At the HSE06, with r2SCAN's spin-orbit correction level, Cs3Bi [Fm-3m] shows a calculated photodiode E_g of 0.59 eV.